DFT results

ensemble Monte Carlo (on r2SCAN's valleys corrected by HSE06) gives Mg₂Al₂Se₅ (space group P3̄m1, #164) a fall of the electrons' velocity between the field of its maximum and twice that field of 11 %, a maximum drift velocity of electrons of 1.41 10⁷ cm/s, a field at which electrons reach 90% of their maximum velocity of 48 kV/cm, an electron mobility along the field by Monte Carlo of 400 cm²/(V s), a mean energy of electrons at 100 kV/cm of 0.218 eV and a mean velocity of electrons over their first 50 nm at 100 kV/cm of 1.70 10⁷ cm/s.